compound & symmetry & system & method & remark & result \\
\hline
calcium titanium silicate(100) surface & No. 15 & O termination above O and CaTiSiO, from the bulk band edges & DFT-r2SCAN & - & surface ionization potential (IP) 7.4 eV \\
Sr2YGaS5 & Cmc21 & - & DFT-r2SCAN & signs depend on the cell's orientation & piezoelectric charge constant (d15) 3.0 pC/N; piezoelectric charge constant (d24) 0.1 pC/N; piezoelectric charge constant (d31) 0.5 pC/N; piezoelectric charge constant (d32) 6.8 pC/N; piezoelectric charge constant (d33) -5.5 pC/N \\
Hf3Nb3Al2 & Pmmm & - & DFT-r2SCAN & - & E_form -0.2 eV per atom \\
Sr₂MnFeO₆ & No. 225 & - & r²SCAN+U & - & shear modulus G 100 GPa; Young's modulus 246 GPa; ν 0.22; ρ_calc 5.57 g/cm3; bulk modulus (K) 149 GPa; A_U 0.03 \\
TiMnB & No. 189 & - & DFT-r2SCAN & - & 400–700 nm absorption cross section per volume of a sphere in water in the small-particle limit 12 μm²/μm³; 700–1350 nm absorption cross section per volume of a sphere in water in the small-particle limit 4.2 μm²/μm³ \\
K₂HZnSbS₄ & No. 2 & Sr_K defect (9-fold site), 1 in 8 & BEEF-vdW & - & substitution energy -0.1 eV \\
junction between BiSc0.25Al0.75O3 and PbTiO3 grown on BiSc0.25Al0.75O3(001) & - & - & a dielectric-dependent hybrid+SOC & - & ΔE_v (BiSc0.25Al0.75O3 relative to PbTiO3) -0.267 eV; calculated energy gap of BiSc0.25Al0.75O3 3.084 eV; calculated energy gap of PbTiO₃ 2.242 eV \\
Sc₄IrZn₂Ga & No. 166 & - & DFT-r2SCAN & - & Re(ε) at 633 nm 1.9; imaginary permittivity ε″ at 633 nm 17 \\
Si/Si0.25Ge0.75 on Ge(110) & - & - & HSE06+SOC & - & ΔE_c (Si₀.₂₅Ge₀.₇₅ relative to Si) 0.415 eV; ΔE_v (Si relative to Si₀.₂₅Ge₀.₇₅) -0.409 eV; calculated energy gap of Si 0.845 eV; calculated energy gap of Si₀.₂₅Ge₀.₇₅ 0.850 eV \\
Tl₂Cu₂AuBr₆ & No. 2 & - & r²SCAN+rVV10 shifted to the HSE06 gap & - & n_∞ 2.98; optical permittivity ε_opt 8.87; n(589 nm) 2.14; Δn(λ → ∞) 1.341; birefringence Δn at 589 nm 0.677; direct absorption edge (α = 1 μm⁻¹) 0.92 eV \\
Y₂Pt₃Al & No. 194 & - & DFT-r2SCAN & - & (ρλ)_max (worst transport axis) 27.0 ×10⁻¹⁶ Ω m² \\
Y4MgCo & F-43m & - & DFT-r2SCAN & - & main component V_zz of the EFG tensor at Mg -0.32 ×10²¹ V/m²; EFG asymmetry parameter η at the Mg site 0.04; Mg NQCC (absolute value) 1.52 MHz; Mg NQR frequency ν_NQR (highest line) 0.455 MHz; main component V_zz of the EFG tensor at Co 5.37 ×10²¹ V/m²; EFG asymmetry parameter η at the Co site 0.13 \\
TaWNiCu & Pmmm & - & mBEEF & - & D(E) averaged from about 0.2 eV below to about 0.2 eV above E_F 0.721 states/eV per atom; average electron speed at the Fermi level 4.048 10⁵ m/s \\
LaHgAsO & No. 129 & - & DFT-HSE06 & - & V/N 21 Å^3/atom \\
BaLaO₂I & No. 11 & - & DFT-HSE06 & - & calculated minimum direct band gap 5.04 eV; calculated band gap including spin-orbit coupling 4.84 eV; calculated spin-orbit-corrected direct band-gap energy 4.87 eV \\
Sr₃WN₄ & No. 31 & Wᵢ defect & r²SCAN with HSE06 band edges & further charges may be stable & unpaired electron count at charge +4 0.00; unpaired electron count at charge +2 0.00; unpaired electron count at charge +1 1; unpaired electron count at charge 0 0.00 \\
sodium indium tungstate & No. 13 & - & DFT-r2SCAN & - & averaged Na self-IFC 56 N/m; averaged In self-IFC 250 N/m; averaged W self-IFC 771 N/m; averaged O self-IFC 265 N/m \\
MgAs₂ & No. 98 & - & DFT-r2SCAN & signs depend on the cell's orientation & r41^el 0.00 pm/V \\
Nb₃Mo₂C & No. 11 & - & DFT-r2SCAN & - & E_form -0.3 eV per atom \\
InCr(BF₄)F₂ & No. 1 & - & r²SCAN+U & - & mean vibrational wavenumber of the In sublattice 82 cm⁻¹; mean vibrational wavenumber of the Cr sublattice 220 cm⁻¹; mean vibrational wavenumber of the B sublattice 889 cm⁻¹; mean vibrational wavenumber of the F sublattice 311 cm⁻¹ \\
C₂H₅KN₃O₃PS₂ & No. 2 & - & r²SCAN+rVV10 & - & mean Bader charge on sulfur atoms -1.03 e \\
Ba₂Ir₂Si₂B & No. 12 & - & DFT-r2SCAN & - & 400–700 nm absorption cross section per volume of a sphere in water in the small-particle limit 16 μm²/μm³; 700–1350 nm absorption cross section per volume of a sphere in water in the small-particle limit 8.6 μm²/μm³ \\
MgSn(PO4)2 & C2/m & electrons & HSE06+SOC & - & peak relaxation-time-normalized power factor at 300 K 3.1 ×10¹⁰ W/(m K² s); peak relaxation-time-normalized power factor at 600 K 8.4 ×10¹⁰ W/(m K² s); peak relaxation-time-normalized power factor at 900 K 15 ×10¹⁰ W/(m K² s) \\
LiTl(CO₃)₂ & No. 148 & - & DFT-r2SCAN & - & calculated minimum direct band gap 3.24 eV; calculated band gap including spin-orbit coupling 2.34 eV \\
CuAgO₃ & No. 3 & 2 + 2 superlattice & optB88-vdW & doubtful: it includes the strain energy of another functional's geometry & E_form -0.4 eV per atom \\
Re₂SeS₃ & No. 2 & temperature: 300 & Boltzmann equation in r²SCAN+rVV10 & - & average lattice thermal conductivity at 300 K from the Boltzmann transport equation with r2SCAN 35.58 W/mK; average frequency-normalised phonon broadening at 300 K from r2SCAN including dispersion interactions 0.3 %; off-diagonal fraction κ_OD/κ_L at 300 K (BTE, r2SCAN) 0.40 % \\
Rb₃K₂LiBi₂ & No. 166 & - & DFT-PBEsol & - & calculated minimum vertical band gap 0.391 eV \\
C₁₆H₁₀FNOS & No. 2 & - & r²SCAN+rVV10 & - & main component V_zz of the EFG tensor at F 27.1 ×10²¹ V/m²; EFG asymmetry parameter η at the F site 0.21 \\
Hf₂N₂O & No. 12 & - & HSE06@PBE & - & calculated minimum vertical band gap 3.502 eV \\
NbMoSeTe₃ & No. 156 & - & vdW-DF-C09 & - & V/N 24 Å^3/atom \\
PtSe₄ & No. 14 & negative charge carriers (e⁻) & HSE06+SOC & - & thermoelectric power at 900 K and a carrier density of 1e+18 cm⁻³ -13 μV K⁻¹; thermoelectric power at 900 K and a carrier density of 1e+19 cm⁻³ -15 μV K⁻¹; thermoelectric power at 900 K and a carrier density of 1e+20 cm⁻³ -38 μV K⁻¹; thermoelectric power at 900 K and a carrier density of 1e+21 cm⁻³ -87 μV K⁻¹ \\
RbLuO₂(0001)/BiNbO₄(010) interface & - & - & r²SCAN+rVV10 & - & work of interfacial separation 0.889 J m⁻²; closest atomic contact across the interface 2.19 angstrom; dipole potential step across the interface -3.46 eV \\